Computed values

r²SCAN+rVV10 predicts that orthorhombic CH2N5Rb in Pnma has an EFG tensor eigenvalue V_zz for H of 3.30 ×10²¹ V/m², an asymmetry parameter of the electric field gradient at H of 0.17, a magnitude of the H quadrupole coupling constant of 0.228 MHz and a position of the highest-frequency peak in the hydrogen NQR spectrum of 0.180 MHz.
r²SCAN predicts that orthorhombic yttrium indium neptunium oxide (Y2InNpO8) in Cmmm has an EFG tensor eigenvalue V_zz for Np of 33.1 ×10²¹ V/m² and an asymmetry parameter of the electric field gradient at Np of 0.86.
r²SCAN+rVV10 predicts that orthorhombic C4H9FNO3P in P212121 has an EFG tensor eigenvalue V_zz for F of 27.8 ×10²¹ V/m² and an asymmetry parameter of the electric field gradient at F of 0.02.
r²SCAN gives orthorhombic intermetallic WCr5 in Cmmm an EFG tensor eigenvalue V_zz for W of -10.6 ×10²¹ V/m² and an asymmetry parameter of the electric field gradient at W of 0.18.
r²SCAN predicts that monoclinic actinium ruthenium oxide (Ac2RuO6) in P21/c has an EFG tensor eigenvalue V_zz for Ac of -18.0 ×10²¹ V/m², an asymmetry parameter of the electric field gradient at Ac of 0.49, an EFG tensor eigenvalue V_zz for Ru of -7.93 ×10²¹ V/m², an asymmetry parameter of the electric field gradient at Ru of 0.85, a magnitude of the Ru quadrupole coupling constant of 88.2 MHz and a position of the highest-frequency peak in the ruthenium NQR spectrum of 23.9 MHz.
r²SCAN predicts that tetragonal intermetallic ZrTaMnRu in P4mm has an EFG tensor eigenvalue V_zz for Zr of -1.01 ×10²¹ V/m², an asymmetry parameter of the electric field gradient at Zr of 0.00, a magnitude of the Zr quadrupole coupling constant of 4.32 MHz, a position of the highest-frequency peak in the zirconium NQR spectrum of 1.30 MHz, an EFG tensor eigenvalue V_zz for Ta of -0.59 ×10²¹ V/m² and an asymmetry parameter of the electric field gradient at Ta of 0.00.
r²SCAN gives orthorhombic C2FeN2Sr2 in Ibam an EFG tensor eigenvalue V_zz for Sr of -3.32 ×10²¹ V/m², an asymmetry parameter of the electric field gradient at Sr of 0.94, a magnitude of the Sr quadrupole coupling constant of 24.5 MHz, a position of the highest-frequency peak in the strontium NQR spectrum of 3.78 MHz, an EFG tensor eigenvalue V_zz for Fe of -8.35 ×10²¹ V/m² and an asymmetry parameter of the electric field gradient at Fe of 0.10.
r²SCAN predicts that La2Ni3Al5 in Ibam has an EFG tensor eigenvalue V_zz for La of -3.68 ×10²¹ V/m², an asymmetry parameter of the electric field gradient at La of 0.44, a magnitude of the La quadrupole coupling constant of 18.3 MHz and a position of the highest-frequency peak in the lanthanum NQR spectrum of 3.85 MHz.
r²SCAN predicts that orthorhombic neodymium nickel boride (Nd2NiB10) in Pbam has an EFG tensor eigenvalue V_zz for Ni of -5.39 ×10²¹ V/m², an asymmetry parameter of the electric field gradient at Ni of 0.86, a magnitude of the Ni quadrupole coupling constant of 21.1 MHz and a position of the highest-frequency peak in the nickel NQR spectrum of 11.8 MHz.
r²SCAN gives cubic barium protactinium vanadium oxide (Ba4Pa3VO12) in Im-3m an EFG tensor eigenvalue V_zz for Ba of -5.87 ×10²¹ V/m², an asymmetry parameter of the electric field gradient at Ba of 0.00, a magnitude of the Ba quadrupole coupling constant of 33.5 MHz, a position of the highest-frequency peak in the barium NQR spectrum of 16.7 MHz and an EFG tensor eigenvalue V_zz for V of 0.00 ×10²¹ V/m².
r²SCAN predicts that trigonal Al2As2K2O7 in P-3m1 has an EFG tensor eigenvalue V_zz for K of 1.06 ×10²¹ V/m², an asymmetry parameter of the electric field gradient at K of 0.00, a magnitude of the K quadrupole coupling constant of 1.55 MHz, a position of the highest-frequency peak in the potassium NQR spectrum of 0.776 MHz, an EFG tensor eigenvalue V_zz for Al of -1.41 ×10²¹ V/m² and an asymmetry parameter of the electric field gradient at Al of 0.00.
r²SCAN predicts that orthorhombic intermetallic La2NiCuZn4 in Amm2 has an EFG tensor eigenvalue V_zz for Ni of 9.84 ×10²¹ V/m², an asymmetry parameter of the electric field gradient at Ni of 0.20, a magnitude of the Ni quadrupole coupling constant of 38.5 MHz, a position of the highest-frequency peak in the nickel NQR spectrum of 19.4 MHz, an EFG tensor eigenvalue V_zz for Cu of 8.67 ×10²¹ V/m² and an asymmetry parameter of the electric field gradient at Cu of 0.06.
r²SCAN gives tetragonal scandium rhodium iridium silicide (ScRhIrSi2) in I-4m2 an EFG tensor eigenvalue V_zz for Si of 0.60 ×10²¹ V/m².
r²SCAN+rVV10 gives orthorhombic thallium gadolinium silver telluride (TlGdAgTe3) in Cmcm an EFG tensor eigenvalue V_zz for Tl of -3.33 ×10²¹ V/m², an asymmetry parameter of the electric field gradient at Tl of 0.54, an EFG tensor eigenvalue V_zz for Ag of -3.94 ×10²¹ V/m², an asymmetry parameter of the electric field gradient at Ag of 0.75, an EFG tensor eigenvalue V_zz for Gd of 5.59 ×10²¹ V/m² and an asymmetry parameter of the electric field gradient at Gd of 0.58.
r²SCAN predicts that hexagonal yttrium cadmium phosphide (YCd3P3) in P63/mmc has an EFG tensor eigenvalue V_zz for Y of 2.82 ×10²¹ V/m² and an asymmetry parameter of the electric field gradient at Y of 0.00.
r²SCAN gives tetragonal calcium iron iridium phosphide (CaFeIrP2) in I-4m2 an EFG tensor eigenvalue V_zz for P of 4.78 ×10²¹ V/m² and an asymmetry parameter of the electric field gradient at P of 0.51.